{"compound": "ReRh3Be16Al4", "space_group": "P-43m", "method": "r2SCAN meta-GGA", "magnetization M [μB per atom]": 0.00}